Computed values

Sc4CON2 [No. 139], (1 0 0)-oriented surface, Sc4CON2-terminated, with Sc4CON2 beneath; r2SCAN meta-GGA; mean in-plane tensile surface stress 2.9 N/m